Simulation summary

[PBEsol] Ti5O2, film with its surfaces parallel to the (001) planes, about 8 Å thick, with zirconium in place of the outermost titanium: workfunction = 3.08 eV